{"compound": "LiSiB6", "space_group": "Cmce", "system": "(010) surface, ending in Li over Si, from the bulk band edges", "method": "DFT-r2SCAN", "surface EA [eV]": 4.0}
{"compound": "potassium bismuth sulfide (KBiS2)", "space_group": "No. 164", "system": "(10-10) surface, 10.5 Å thick film", "method": "MS1", "surface EA [eV]": 3.2}
{"compound": "Li2PtBr6", "space_group": "P-31m", "system": "sheet, 1 layer", "method": "HSE12s", "surface EA [eV]": 4.9}
{"compound": "Te2Se", "system": "two-dimensional crystal, bilayer, parallel stacking, Te over Se", "method": "r²SCAN+D3(BJ)", "remark": "doubtful", "EA [eV]": 5.4}
{"compound": "CdCu2GeTeSe3(001) surface", "space_group": "No. 8", "system": "terminated by half a layer of Cu over TeSe, from the bulk band edges", "method": "r²SCAN+rVV10", "surface EA [eV]": 4.4}
{"compound": "LaCO(010) surface", "space_group": "No. 12", "system": "5.9 Å thick film", "method": "DFT-r2SCAN", "surface EA [eV]": 1.3}
{"compound": "HgMg3S4(110) surface", "space_group": "No. 215", "system": "terminated by Mg2S2 over MgHgS2, from the bulk band edges", "method": "DFT-r2SCAN", "surface EA [eV]": 4.0}
{"compound": "CaMnB2O6(10-11) surface", "space_group": "No. 148", "system": "terminated by O over half a layer of Ca and B, from the bulk band edges", "method": "r²SCAN+U", "surface EA [eV]": 4.4}
{"compound": "BiPbCsCl6(11-20) surface", "space_group": "No. 149", "system": "3.7 Å thick film", "method": "DFT-HSE06", "surface EA [eV]": 3.4}
{"compound": "MnNa6O4(10-10) surface", "space_group": "No. 186", "system": "terminated by Na over 2 Na, from the bulk band edges", "method": "DFT-HSE06", "surface EA [eV]": 0.3}
{"compound": "GaInAg2Te2Se2(20-1) surface", "space_group": "No. 5", "system": "terminated by AgGaSe2 over AgInTe2, from the bulk band edges", "method": "DFT-HSE06", "surface EA [eV]": 4.7}
{"compound": "NiPtHf2Si2(11-20) surface", "space_group": "No. 160", "system": "10.4 Å thick film", "method": "DFT-r2SCAN", "surface EA [eV]": 4.0}
{"compound": "NbAg3Se2S2(010) surface", "space_group": "No. 35", "system": "terminated by half a layer of Ag over S, from the bulk band edges", "method": "DFT-HSE06", "surface EA [eV]": 2.9}
{"compound": "cubic spinel zinc gallate(110) surface", "system": "terminated by half a layer of O over half a layer of Ga, half a layer of O and ZnGaO2, from the bulk band edges", "method": "DFT-r2SCAN", "surface EA [eV]": 4.5}
{"compound": "copper(II) chloride (CuCl2)", "system": "two-dimensional crystal, uniaxial strain εyy = +1.2%, y in-plane and ⊥ shortest lattice vector", "method": "r²SCAN+D4", "EA [eV]": 6.3}
{"compound": "dicalcium manganate (Ca2MnO4)", "space_group": "No. 139", "system": "(101) surface, terminated by MnO over O, from the bulk band edges", "method": "r²SCAN+U", "surface EA [eV]": 4.1}